crystal; symmetry; functional; k (film, λ = 365 nm); thin-film refractive index (n) at λ = 365 nm
CaCuIn5; P4/mmm; r2SCAN, with independent particles; 3.18; 1.04
Tc2N; P6_3/mmc; r2SCAN, with independent particles; 3.79; 3.60
Ba2BiSb2; Immm; r2SCAN+rVV10, with independent particles; 2.38; 2.36
GdTaB4; P6/mmm; r2SCAN, with independent particles; 2.33; 2.66